Pd$_{5}$B$_{2}$ (201)/Cu (111) stack by r²SCAN+rVV10 → work of separation per unit area 3.17 J m⁻², shortest interatomic distance across the interface 2.21 angstrom, CPD -0.0425 eV
Fm-3m GeTe(100) on Pnma MoO3(100) by r²SCAN+rVV10 → work of separation per unit area 0.342 J m⁻², shortest interatomic distance across the interface 1.98 angstrom, interface dipole potential -2.04 eV
BeS (110)/MoO$_{3}$ (100) stack by r²SCAN+rVV10 → work of separation per unit area 0.09 J m⁻², shortest interatomic distance across the interface 1.67 angstrom, interface dipole potential 0.07 eV
F-43m SiC(110) on F-43m ZnS(110) by r²SCAN+rVV10 → work of separation per unit area 1.60 J m⁻², shortest interatomic distance across the interface 1.87 angstrom, interface dipole potential 0.372 eV
FeB (210)/WC (10$\bar{1}$0) stack by r²SCAN+rVV10 → work of separation per unit area 4.18 J m⁻², shortest interatomic distance across the interface 1.59 angstrom, CPD -0.403 eV
Na$_{3}$OCl (100)/GeAsSe (001) stack by r²SCAN+rVV10 → work of separation per unit area 0.366 J m⁻², shortest interatomic distance across the interface 2.61 angstrom, interface dipole potential -0.757 eV
PtCoO$_{2}$ (0001)/Ge$_{2}$Sb$_{2}$Te$_{5}$ (0001) stack, coincidence cell 2 by r²SCAN+rVV10 (remark: this method failed a lab check: work of separation) → work of separation per unit area 2.66 J m⁻²
NbGe$_{2}$ (0001)/Ti$_{3}$InN (111) stack by r²SCAN+rVV10 → work of separation per unit area 4.19 J m⁻², shortest interatomic distance across the interface 2.63 angstrom, CPD -0.22 eV
Pd$_{2}$B (110)/Al$_{4}$SiC$_{4}$ (10$\bar{1}$0) stack by r²SCAN+rVV10 (remark: this method failed a lab check: work of separation) → work of separation per unit area 2.39 J m⁻²
Ti$_{3}$Al (0001)/NiMnSb (100) stack by r²SCAN+rVV10 → work of separation per unit area 3.86 J m⁻², shortest interatomic distance across the interface 2.21 angstrom, CPD 0.47 eV
Co$_{2}$MnSi (110)/Bi$_{2}$Al$_{4}$O$_{9}$ (010) stack by r²SCAN+rVV10 (remark: this method failed a lab check: work of separation) → work of separation per unit area 0.53 J m⁻²
P63/mmc MnSb(10-10) on P63/mmc SrCuAs(10-12) by r²SCAN+rVV10 (remark: this method failed a lab check: work of separation) → work of separation per unit area 0.85 J m⁻²
ZrC (100)/Cu (110) stack, coincidence cell 3 by r²SCAN+rVV10 → work of separation per unit area 2.41 J m⁻², shortest interatomic distance across the interface 1.87 angstrom, CPD -0.657 eV
AgMg (110)/IrSi (011) by r²SCAN+rVV10 → interface separation energy 2.47 J m⁻², effective work of adhesion min(W$_{sep}$, 2γ_metal) 2.18 J m⁻², equilibrium contact angle 0 °, separation between the metal and substrate slabs 1.89 angstrom
P42/mnm MoO2(100) on I-42m NiSi3P4(102) by r²SCAN+rVV10 (remark: this method failed a lab check: work of separation) → work of separation per unit area 1.14 J m⁻²
bilayer AlS by r²SCAN+rVV10 (remark: this method failed a lab check: work of separation) → separation energy per unit area 0.228 J m⁻²
RuAl (110)/Al-terminated LiAlO$_{2}$ (101) by r²SCAN+rVV10 (remark: this method failed a lab check: a work of adhesion's change between two substrates) → interface separation energy 1.75 J m⁻², effective work of adhesion min(W$_{sep}$, 2γ_metal) 1.75 J m⁻², equilibrium contact angle 111 °
TiSe (10$\bar{1}$0)/BAs (100) stack by r²SCAN+rVV10 (remark: this method failed a lab check: work of separation) → work of separation per unit area 2.95 J m⁻²
BAs (111)B/BeS (111)A stack, coincidence cell 4 by r²SCAN+rVV10 → work of separation per unit area 2.83 J m⁻², shortest interatomic distance across the interface 2.10 angstrom
NbPd$_{3}$ (001)/InAs (100) stack by r²SCAN+rVV10 (remark: this method failed a lab check: work of separation) → work of separation per unit area 2.85 J m⁻²
CaIn$_{2}$P$_{2}$ (0001)/Rb$_{2}$Te (111) stack by r²SCAN+rVV10 → work of separation per unit area 0.47 J m⁻², shortest interatomic distance across the interface 2.97 angstrom, interface dipole potential 3.42 eV
Cd (0001)/polar orthorhombic hafnia-structured ZrO$_{2}$ (100) by r²SCAN+rVV10 (remark: this method failed a lab check: a work of adhesion's change between two substrates) → interface separation energy 0.49 J m⁻², effective work of adhesion min(W$_{sep}$, 2γ_metal) 0.49 J m⁻², equilibrium contact angle 86 °
Nb$_{4}$AlC$_{3}$ (0001)/TaB$_{2}$ (0001) stack by r²SCAN+rVV10 → work of separation per unit area 5.93 J m⁻², shortest interatomic distance across the interface 3.02 angstrom, CPD -0.286 eV
YIr$_{2}$ (111)/Rh (111) stack by r²SCAN+rVV10 → work of separation per unit area 4.37 J m⁻², shortest interatomic distance across the interface 2.44 angstrom, CPD -1.37 eV